{"formula": "Sc2GaAl3N6", "sg": "P3m1, #156", "xc": "r2SCAN", "unit cell volume (12 atoms) [Å³]": 113.8}
{"formula": "SrHfBi2Sb4", "sg": "P4/mmm", "xc": "PBEsol", "unit cell volume (Z = 1) [Å³]": 217.3}
{"formula": "KPb5ScO12", "sg": "Cm, #8", "xc": "r2SCAN+rVV10", "unit cell volume (Z = 4) [Å³]": 1196}
{"formula": "Rb2TeO3", "sg": "C2/m", "xc": "r2SCAN", "unit cell volume (Z = 4) [Å³]": 561.8}
{"formula": "theta-Al2O3", "sg": "C2/m, #12", "xc": "PBEsol", "unit cell volume (Z = 4) [Å³]": 188.6}
{"formula": "Ru2Cu", "sg": "P4/mmm, #123", "xc": "PBEsol", "unit cell volume [Å³]": 44.56, "number of formula units Z": 1}
{"formula": "Nb3B2", "sg": "P4/mbm, #127", "xc": "PBEsol", "unit cell volume (Z = 2) [Å³]": 124.3, "volume per atom [Å³]": 12.43}
{"formula": "Sn3O4F4", "sg": "C2/c, #15", "xc": "r2SCAN+rVV10", "unit cell volume [Å³]": 554.0, "number of atoms in the cell": 44}